First-principles data

CaRhP (space group P213) was studied in DFT (r2SCAN), where its E<sub>hull</sub> equals 0.0 meV/atom, its E<sub>coh</sub> per atom equals 4.79 eV per atom, its total density of states (TDOS) at E<sub>F</sub> equals 0.21 per eV per atom, its Sommerfeld constant without mass enhancement equals 1.50 mJ/(mol K²) and its crystal density equals 4.93 g/cc. Within DFT (r2SCAN), orthorhombic MgScY<sub>2</sub> (space group Cmmm) is found to have an E<sub>hull</sub> of 84 meV/atom, an E<sub>coh</sub> per atom of 3.47 eV per atom, a total density of states (TDOS) at E<sub>F</sub> of 1.06 per eV per atom, a Sommerfeld constant without mass enhancement of 10.04 mJ/(mol K²) and a crystal density of 3.59 g/cc. LaNiCu4 (space group P-6m2) was studied in DFT (r2SCAN), where its E<sub>hull</sub> equals 0.0 meV/atom, its E<sub>coh</sub> per atom equals 4.20 eV per atom, its total density of states (TDOS) at E<sub>F</sub> equals 0.47 per eV per atom, its Sommerfeld constant without mass enhancement equals 6.72 mJ/(mol K²) and its crystal density equals 8.29 g/cc. In experiments on LaNiCu4 (Haucke compound, P6/mmm), the Sommerfeld coefficient is 10.08 mJ/(mol K²) (polycrystal, low-temperature calorimetry). cubic IrNiSi (space group F-43m) was studied in DFT (r2SCAN), where its E<sub>hull</sub> equals 0.0 meV/atom, its E<sub>coh</sub> per atom equals 6.06 eV per atom, its total density of states (TDOS) at E<sub>F</sub> equals 0.39 per eV per atom, its Sommerfeld constant without mass enhancement equals 2.73 mJ/(mol K²), its crystal density equals 11.49 g/cc and its SOC-corrected formation energy equals -0.565 eV per atom. Ta7Nb9 (space group Pm-3m) was studied in DFT (r2SCAN), where its E<sub>hull</sub> equals 11 meV/atom, its E<sub>coh</sub> per atom equals 7.09 eV per atom, its total density of states (TDOS) at E<sub>F</sub> equals 1.34 per eV per atom, its Sommerfeld constant without mass enhancement equals 50.6 mJ/(mol K²), its crystal density equals 12.09 g/cc and its SOC-corrected formation energy equals 0.000 eV per atom. Within DFT (r2SCAN), orthorhombic Co<sub>3</sub>Fe<sub>2</sub>Ti (space group Cmmm) is found to have an E<sub>hull</sub> of 19 meV/atom, an E<sub>coh</sub> per atom of 4.96 eV per atom, a total density of states (TDOS) at E<sub>F</sub> of 0.33 per eV per atom, a Sommerfeld constant without mass enhancement of 4.62 mJ/(mol K²) and a crystal density of 7.71 g/cc. triclinic RuRhTe<sub>6</sub> (space group P-1) was studied in r2SCAN+rVV10, where its E<sub>hull</sub> equals 93 meV/atom, its E<sub>coh</sub> per atom equals 3.69 eV per atom, its total density of states (TDOS) at E<sub>F</sub> equals 0.47 per eV per atom, its Sommerfeld constant without mass enhancement equals 8.80 mJ/(mol K²), its crystal density equals 8.01 g/cc and its SOC-corrected formation energy equals -0.248 eV per atom. Ba3Ag2Zn3 (space group Cmcm) was studied in DFT (r2SCAN), where its E<sub>hull</sub> equals 33 meV/atom, its E<sub>coh</sub> per atom equals 2.26 eV per atom, its total density of states (TDOS) at E<sub>F</sub> equals 0.76 per eV per atom, its Sommerfeld constant without mass enhancement equals 14.24 mJ/(mol K²) and its crystal density equals 5.55 g/cc. monoclinic Sn<sub>3</sub>Pd<sub>2</sub>Sr<sub>3</sub> (space group C2/m) was studied in DFT (r2SCAN), where its E<sub>hull</sub> equals 65 meV/atom, its E<sub>coh</sub> per atom equals 3.66 eV per atom, its total density of states (TDOS) at E<sub>F</sub> equals 0.51 per eV per atom, its Sommerfeld constant without mass enhancement equals 9.60 mJ/(mol K²), its crystal density equals 6.11 g/cc and its SOC-corrected formation energy equals -0.739 eV per atom. monoclinic IrCa<sub>2</sub>Sr<sub>3</sub> (space group C2/c) was studied in r2SCAN+rVV10, where its E<sub>hull</sub> equals 96 meV/atom, its E<sub>coh</sub> per atom equals 3.06 eV per atom, its total density of states (TDOS) at E<sub>F</sub> equals 0.64 per eV per atom, its Sommerfeld constant without mass enhancement equals 9.12 mJ/(mol K²), its crystal density equals 3.52 g/cc and its SOC-corrected formation energy equals -0.063 eV per atom. Within DFT (r2SCAN), tetragonal GaIr<sub>2</sub>Ti<sub>2</sub>Li<sub>2</sub>Si (space group P-4m2) is found to have an E<sub>hull</sub> of 0.0 meV/atom, an E<sub>coh</sub> per atom of 5.09 eV per atom, a total density of states (TDOS) at E<sub>F</sub> of 0.93 per eV per atom, a Sommerfeld constant without mass enhancement of 17.60 mJ/(mol K²), a crystal density of 9.05 g/cc and a SOC-corrected formation energy of -0.804 eV per atom. orthorhombic Cu<sub>3</sub>PtPd<sub>4</sub> (space group Pmma) was studied in DFT (r2SCAN), where its E<sub>hull</sub> equals 24 meV/atom, its E<sub>coh</sub> per atom equals 4.31 eV per atom, its total density of states (TDOS) at E<sub>F</sub> equals 0.67 per eV per atom, its Sommerfeld constant without mass enhancement equals 12.64 mJ/(mol K²), its crystal density equals 12.19 g/cc and its SOC-corrected formation energy equals -0.089 eV per atom. rhombohedral Zr<sub>4</sub>BaTe<sub>8</sub> (space group R-3m) was studied in r2SCAN+rVV10, where its E<sub>hull</sub> equals 39 meV/atom, its E<sub>coh</sub> per atom equals 4.74 eV per atom, its total density of states (TDOS) at E<sub>F</sub> equals 0.38 per eV per atom, its Sommerfeld constant without mass enhancement equals 11.6 mJ/(mol K²), its crystal density equals 5.43 g/cc and its SOC-corrected formation energy equals -1.185 eV per atom. trigonal CuPd<sub>2</sub>Sc<sub>3</sub> (space group P-3m1) was studied in DFT (r2SCAN), where its E<sub>hull</sub> equals 2 meV/atom, its E<sub>coh</sub> per atom equals 4.72 eV per atom, its total density of states (TDOS) at E<sub>F</sub> equals 0.67 per eV per atom, its Sommerfeld constant without mass enhancement equals 9.54 mJ/(mol K²) and its crystal density equals 6.47 g/cc. monoclinic CoTeSe<sub>2</sub> (space group P2<sub>1</sub>/m) was studied in r2SCAN+rVV10, where its E<sub>hull</sub> equals 125 meV/atom, its E<sub>coh</sub> per atom equals 3.37 eV per atom, its total density of states (TDOS) at E<sub>F</sub> equals 0.48 per eV per atom, its Sommerfeld constant without mass enhancement equals 4.56 mJ/(mol K²), its crystal density equals 6.29 g/cc and its SOC-corrected formation energy equals -0.150 eV per atom. Within DFT (r2SCAN), tetragonal Co<sub>2</sub>MnHf<sub>3</sub> (space group P4/mmm) is found to have an E<sub>hull</sub> of 47 meV/atom, an E<sub>coh</sub> per atom of 5.57 eV per atom, a total density of states (TDOS) at E<sub>F</sub> of 0.50 per eV per atom, a Sommerfeld constant without mass enhancement of 7.08 mJ/(mol K²), a crystal density of 12.47 g/cc and a SOC-corrected formation energy of -0.287 eV per atom. MgPd6Ga5 (space group Cmmm) was studied in DFT (r2SCAN), where its E<sub>hull</sub> equals 56 meV/atom, its E<sub>coh</sub> per atom equals 3.99 eV per atom, its total density of states (TDOS) at E<sub>F</sub> equals 0.33 per eV per atom, its Sommerfeld constant without mass enhancement equals 9.4 mJ/(mol K²) and its crystal density equals 9.55 g/cc. orthorhombic Ga<sub>4</sub>Pd<sub>4</sub>La<sub>3</sub> (space group Immm) was studied in DFT (r2SCAN), where its E<sub>hull</sub> equals 17 meV/atom, its E<sub>coh</sub> per atom equals 4.46 eV per atom, its total density of states (TDOS) at E<sub>F</sub> equals 0.69 per eV per atom, its Sommerfeld constant without mass enhancement equals 17.8 mJ/(mol K²) and its crystal density equals 7.86 g/cc. RuRh (space group P-6m2) was studied in DFT (r2SCAN), where its E<sub>hull</sub> equals 40 meV/atom, its E<sub>coh</sub> per atom equals 5.84 eV per atom, its total density of states (TDOS) at E<sub>F</sub> equals 1.05 per eV per atom, its Sommerfeld constant without mass enhancement equals 4.92 mJ/(mol K²) and its crystal density equals 12.46 g/cc. TaNbRh2 (space group P4/mmm) was studied in DFT (r2SCAN), where its E<sub>hull</sub> equals 31 meV/atom, its E<sub>coh</sub> per atom equals 6.80 eV per atom, its total density of states (TDOS) at E<sub>F</sub> equals 0.76 per eV per atom, its Sommerfeld constant without mass enhancement equals 7.12 mJ/(mol K²), its crystal density equals 12.74 g/cc and its SOC-corrected formation energy equals -0.479 eV per atom. Within DFT (r2SCAN), tetragonal Zn<sub>2</sub>Pt<sub>2</sub>Sr (space group I4/mmm) is found to have an E<sub>hull</sub> of 72 meV/atom, an E<sub>coh</sub> per atom of 3.91 eV per atom, a total density of states (TDOS) at E<sub>F</sub> of 0.34 per eV per atom, a Sommerfeld constant without mass enhancement of 4.00 mJ/(mol K²), a crystal density of 10.55 g/cc and a SOC-corrected formation energy of -0.661 eV per atom. Within DFT (r2SCAN), Fe4Rh2Pd3 (space group P-3m1) is found to have an E<sub>hull</sub> of 77 meV/atom, an E<sub>coh</sub> per atom of 4.77 eV per atom, a total density of states (TDOS) at E<sub>F</sub> of 0.73 per eV per atom, a Sommerfeld constant without mass enhancement of 15.48 mJ/(mol K²) and a crystal density of 9.97 g/cc. Within DFT (r2SCAN), WMoGe4 (space group P4/mmm) is found to have an E<sub>hull</sub> of 86 meV/atom, an E<sub>coh</sub> per atom of 4.84 eV per atom, a total density of states (TDOS) at E<sub>F</sub> of 0.17 per eV per atom, a Sommerfeld constant without mass enhancement of 2.34 mJ/(mol K²), a crystal density of 10.49 g/cc and a SOC-corrected formation energy of 0.025 eV per atom. KSrReH9 (space group Pnma) was studied in DFT (r2SCAN), where its E<sub>hull</sub> equals 59 meV/atom, its E<sub>coh</sub> per atom equals 2.92 eV per atom, its total density of states (TDOS) at E<sub>F</sub> equals 0.12 per eV per atom, its Sommerfeld constant without mass enhancement equals 3.5 mJ/(mol K²), its crystal density equals 4.13 g/cc and its SOC-corrected formation energy equals -0.309 eV per atom. Within DFT (r2SCAN), MnNi15As4 (space group P4/mmm) is found to have an E<sub>hull</sub> of 54 meV/atom, an E<sub>coh</sub> per atom of 4.36 eV per atom, a total density of states (TDOS) at E<sub>F</sub> of 0.78 per eV per atom, a Sommerfeld constant without mass enhancement of 36.6 mJ/(mol K²) and a crystal density of 9.10 g/cc. Within DFT (r2SCAN), monoclinic Zn<sub>3</sub>V<sub>4</sub>Sc<sub>2</sub>N<sub>3</sub> (space group C2/c) is found to have an E<sub>hull</sub> of 66 meV/atom, an E<sub>coh</sub> per atom of 4.79 eV per atom, a total density of states (TDOS) at E<sub>F</sub> of 0.52 per eV per atom, a Sommerfeld constant without mass enhancement of 14.6 mJ/(mol K²) and a crystal density of 5.90 g/cc. Within DFT (r2SCAN), Pd8Au2Al (space group C2/m) is found to have an E<sub>hull</sub> of 6 meV/atom, an E<sub>coh</sub> per atom of 4.22 eV per atom, a total density of states (TDOS) at E<sub>F</sub> of 0.85 per eV per atom, a Sommerfeld constant without mass enhancement of 22.1 mJ/(mol K²), a crystal density of 12.62 g/cc and a SOC-corrected formation energy of -0.290 eV per atom. Within DFT (r2SCAN), tetragonal ZnRh<sub>4</sub>Zr<sub>5</sub> (space group P4/mmm) is found to have an E<sub>hull</sub> of 60 meV/atom, an E<sub>coh</sub> per atom of 5.87 eV per atom, a total density of states (TDOS) at E<sub>F</sub> of 0.78 per eV per atom, a Sommerfeld constant without mass enhancement of 18.3 mJ/(mol K²) and a crystal density of 8.71 g/cc. monoclinic NiCoZr<sub>4</sub>As<sub>2</sub> (space group Pm) was studied in DFT (r2SCAN), where its E<sub>hull</sub> equals 7 meV/atom, its E<sub>coh</sub> per atom equals 5.62 eV per atom, its total density of states (TDOS) at E<sub>F</sub> equals 0.51 per eV per atom, its Sommerfeld constant without mass enhancement equals 9.52 mJ/(mol K²) and its crystal density equals 7.42 g/cc. Within DFT (r2SCAN), BiMgTeO6 (space group P-31c) is found to have an E<sub>hull</sub> of 57 meV/atom, an E<sub>coh</sub> per atom of 4.11 eV per atom, a total density of states (TDOS) at E<sub>F</sub> of 0.25 per eV per atom, a Sommerfeld constant without mass enhancement of 5.31 mJ/(mol K²), a crystal density of 6.83 g/cc and a SOC-corrected formation energy of -1.454 eV per atom. Within DFT (r2SCAN), hexagonal BiAg<sub>3</sub> (space group P6<sub>3</sub>/mmc) is found to have an E<sub>hull</sub> of 81 meV/atom, an E<sub>coh</sub> per atom of 2.64 eV per atom, a total density of states (TDOS) at E<sub>F</sub> of 0.27 per eV per atom, a Sommerfeld constant without mass enhancement of 2.56 mJ/(mol K²), a crystal density of 10.76 g/cc and a SOC-corrected formation energy of 0.096 eV per atom. Within r2SCAN+rVV10, trigonal U<sub>2</sub>CrBa<sub>3</sub>S<sub>9</sub> (space group P-3m1) is found to have an E<sub>hull</sub> of 32 meV/atom, an E<sub>coh</sub> per atom of 5.27 eV per atom, a total density of states (TDOS) at E<sub>F</sub> of 0.14 per eV per atom, a Sommerfeld constant without mass enhancement of 5.1 mJ/(mol K²), a crystal density of 5.35 g/cc and a SOC-corrected formation energy of -1.939 eV per atom.